Simulation summary

When cubic hafnium (space group Fm-3m, cubic) is calculated with PET-OMat-S (machine-learned potential), the cell volume V (4 atoms) is 89.58 Å³.
We ran r²SCAN on hexagonal InVHfC (space group P63mc, hexagonal) and found that its cell volume V is 124.1 Å³ and its number of formula units Z is 2.
When orthorhombic RuNiLa (space group Imma, orthorhombic) is calculated with r²SCAN, the cell volume V is 210.6 Å³ and the number of formula units Z is 4.
When monoclinic AlGa5N3P3 (space group Cm, monoclinic) is calculated with PET-MAD-S 1.6 (machine-learned potential), the cell volume V is 366.0 Å³, the number of atoms in the cell is 24 and the volume per atom is 15.25 Å³.
We ran HSE on WTaCu2 (space group P-6m2) and found that its cell volume V (4 atoms) is 59.25 Å³.
We ran GGA-PBEsol on tetragonal GaInPd2 (space group P4/mmm, tetragonal) and found that its cell volume V is 63.06 Å³ and its number of atoms in the cell is 4.
When hexagonal WTaS2Te2 (space group P-6m2, hexagonal) is calculated with PBE+D3(BJ), the cell volume V (Z = 1) is 126.9 Å³.
We ran GGA-PBEsol on cubic tungsten triselenide (space group Pm-3m, cubic) and found that its cell volume V (4 atoms) is 117.1 Å³.
When AgNi2Ga (space group P4/mmm) is calculated with r²SCAN, the cell volume V (Z = 1) is 51.22 Å³.
We ran SCAN0 on Na2Zn2AsP (space group P-4m2) and found that its cell volume V is 115.1 Å³ and its number of formula units Z is 1.
When orthorhombic tetraindium tritelluride (space group Pnnm, orthorhombic) is calculated with r²SCAN, the cell volume V is 928.8 Å³, the number of formula units Z is 4 and the volume per atom is 33.17 Å³.
When orthorhombic Zr2ScMg (space group Pmm2, orthorhombic) is calculated with SevenNet-l3i5 (machine-learned potential), the cell volume V (4 atoms) is 93.30 Å³.